Computed values

formula & symmetry & functional & remark & net magnetic moment [μB per formula unit] \\
\hline
Y6Hf12Ga4N9 & P-1 & DFT-r2SCAN & - & 0.00 \\
Ru2Co2PtNi & P4/mmm & r²SCAN+SOC & another spin order may be lower & 6.24 \\
Ba$_2$ZrTeO$_6$ & R3m & DFT-r2SCAN & - & 0.00 \\
KSc$_2$FeO$_6$ & R$\bar{3}$ & DFT-r2SCAN & another spin order may be lower & 3.0 \\
Ru$_2$AgGe & P1 & DFT-r2SCAN & - & 0.00 \\
Ce2CN2O2 & P-3m1 & PBEsol+SOC & other calculations of this phase find no net moment & 1.89 \\
Fe$_6$CoPd & P4/mmm & DFT-r2SCAN & the magnetic order is undecided & 19.09 \\
Mg$_3$BSb$_3$ & P6$_3$/m & r²SCAN+rVV10 & - & 0.00 \\
CaCo$_2$C$_2$O$_7$ & R32 & PBE+U & - & 0.00 \\
Sc2Si2O7 & P21/c & r²SCAN+rVV10 & - & 0.00 \\
VCuSi & P4/nmm & DFT-r2SCAN & - & 0.00 \\
AcRhAlSi$_2$ & I4mm & DFT-r2SCAN & - & 0.00 \\